r2SCAN meta-GGA predicts that ScCr2Ga4 (space group I4/mmm) (remark: metallic, and in good metals electrons carry most of the heat) has a B/G of 1.45, a longitudinal sound velocity vL of 5.18 km/s, a shear sound velocity of 3.10 km/s, a mean sound speed of 3.43 km/s, a Debye temperature θD of 407 K and a κL,min of 1.0 W m-1 K-1.

r2SCAN+rVV10 gives C7H8N2O4 (space group P-1) a K0 of 19 GPa.

HSE06+SOC gives lead monotelluride (space group P63/mmc) an intrinsic thermopower at 600 K of 4 μV/K and an intrinsic thermopower at 900 K of 2 μV/K.

r2SCAN meta-GGA predicts that Ti4ZnAlO2 (space group P-6m2) has a net magnetization of 0.22 μ_B/atom.

r2SCAN meta-GGA predicts that a BNi6Si2(11-20) slab (space group P-62m) (NM calculation) has a specific surface energy of 2.38 J m⁻².

r2SCAN meta-GGA gives tungsten hemicarbide (space group P-31m) an electronic density of states near the Fermi level (within about 0.2 eV) of 0.549 states/eV per atom.

r2SCAN meta-GGA predicts that AlNOZn (space group Pmc21) has a maximum polar LO phonon wavenumber of 904 cm-1.

r2SCAN meta-GGA predicts that ClO4PrS (space group P21/c) (temperature: 300 K) has a phonon thermal conductivity (κph) of 1.1 W m-1 K-1, a monoisotopic lattice thermal conductivity of 1.1 W m-1 K-1, a lattice thermal conductivity κL for 100 nm grains of 0.96 W m-1 K-1, a thermal diffusivity α (lattice only) of 0.55 mm²/s and a volumetric specific heat at constant volume of 1.92 MJ/(m³ K).